DFT results

Calculations on Co1 P2 W1 in P6_3/mmc, no. 194 with DFT-LDA yield a cell volume of 101.6 Å³ and a number of atoms in the cell of 8.
Calculations on Mn3 Nd1 O12 V4 in C2/m, no. 12 with PBE+U yield a cell volume of 437.6 Å³ and a number of atoms in the cell of 40.
Calculations on Al2 In1 N4 Sc1 in P2/m, no. 10 with GGA-PBEsol yield a cell volume of 80.54 Å³ and a number of atoms in the cell of 8.
Calculations on In1 N3 Sc1 Y1 in P3m1, no. 156 with PET-OMat-S (machine-learned potential) yield a cell volume (Z = 1) of 78.44 Å³.
With r2SCAN+D3(BJ), we obtain for InGaSTe in P1 a cell volume of 112.2 Å³ and a number of formula units Z of 1.
With DFT-LDA, we obtain for Ca2 Cd1 Co3 in R-3m, no. 166 a cell volume (hexagonal axes, Z = 3) of 288.0 Å³ and a volume per atom of 16.00 Å³.
Calculations on In2Cu3Sn2 in C2/m with AM05 (remark: doubtful) yield a cell volume (14 atoms) of 265.3 Å³.
With SevenNet-l3i5 (machine-learned potential), we obtain for MnFeHfSi2 in I-4m2 a cell volume of 140.3 Å³ and a number of atoms in the cell of 10.
Calculations on As1 Ba2 P5 in Cm, no. 8 with r²SCAN yield a cell volume of 403.8 Å³ and a number of atoms in the cell of 16.
With GGA-PBEsol, we obtain for Ga4 Nb3 O16 Ta1 in C2, no. 5 a cell volume of 509.2 Å³ and a number of formula units Z of 2.
With r2SCANh, we obtain for Cs4 Cu2 Pd1 S6 in P-1, no. 2 a cell volume of 381.2 Å³ and a number of formula units Z of 1.
With r2SCAN+rVV10, we obtain for Ag3 Cs1 K2 P2 in R-3m, no. 166 a cell volume (hexagonal axes, Z = 3) of 646.1 Å³ and a volume per atom of 26.92 Å³.
With GGA-PBEsol, we obtain for SbNO in Cc a cell volume (Z = 4) of 241.7 Å³.
Calculations on Cs2 O8 S2 Sn1 in R-3m, no. 166 with DFT-LDA yield a cell volume (hexagonal axes) of 595.5 Å³ and a number of formula units Z of 3.
Calculations on Ag1 Al2 Sb1 Te2 in I-4m2, no. 119 with r2SCAN+rVV10 yield a cell volume of 359.4 Å³ and a number of formula units Z of 2.
Calculations on Ir1 Ta6 W5 in Immm, no. 71 with r²SCAN yield a cell volume (24 atoms) of 398.9 Å³ and a volume per atom of 16.62 Å³.
With PBE0+SOC, we obtain for Ga2 Li2 Se1 Te3 in C2, no. 5 a cell volume of 450.7 Å³ and a number of formula units Z of 2.
Calculations on Pt3 Rh1 in Pmmm, no. 47 with r²SCAN yield a cell volume of 59.78 Å³ and a number of formula units Z of 1.
Calculations on Ag4 Bi1 F8 in R-3m, no. 166 with r²SCAN yield a cell volume (hexagonal axes) of 714.5 Å³, a number of formula units Z of 3 and a volume per atom of 18.32 Å³.
Calculations on silver(II) oxide (AgO) in P4_2/mmc, no. 131 with DFT-LDA yield a cell volume of 55.00 Å³ and a number of formula units Z of 2.
With HSE, we obtain for Ge2 Si17 in Imma, no. 74 a cell volume (Z = 4) of 1550 Å³ and a volume per atom of 20.39 Å³.
Calculations on AcIrS in P213 with r²SCAN yield a cell volume (12 atoms) of 264.5 Å³.
With SevenNet-0 (machine-learned potential), we obtain for In2 O5 Zn2 in P6_3/mmc, no. 194 a cell volume (Z = 2) of 242.6 Å³ and a volume per atom of 13.48 Å³.
Calculations on Al1 Ga1 In3 N6 Sc1 in Cm, no. 8 with MACE-MPA-0 (machine-learned potential) yield a cell volume of 337.8 Å³ and a number of formula units Z of 2.
With DFT-LDA, we obtain for fcc nickel a cell volume (4 atoms) of 39.96 Å³ and a volume per atom of 9.991 Å³.
Calculations on Ca1 Pb1 S1 Sn2 Te3 in C2/m, no. 12 with GGA-PBEsol yield a cell volume of 971.5 Å³ and a number of atoms in the cell of 32.
With GGA-PBEsol, we obtain for Ag2 S1 Sr1 Te1 in Cmcm, no. 63 a cell volume (20 atoms) of 498.5 Å³.
Calculations on Al1 F6 In1 in R-3, no. 148 with r2SCAN+rVV10 yield a cell volume (hexagonal axes) of 287.0 Å³ and a number of formula units Z of 3.
With r2SCAN+rVV10, we obtain for As1 Ba2 La1 S8 Sr6 in P4_2/mnm, no. 136 a cell volume of 1036 Å³ and a number of formula units Z of 2.
With r²SCAN, we obtain for Mg3HgS2Se2 in Pmm2 a cell volume of 201.5 Å³ and a number of formula units Z of 1.
Calculations on Mo1 Na1 O12 Ta1 W2 in C2/c, no. 15 with HSE yield a cell volume (68 atoms) of 1099 Å³.
Calculations on Rh5 Ti1 in Cmmm, no. 65 with HSE yield a cell volume (Z = 2) of 164.4 Å³.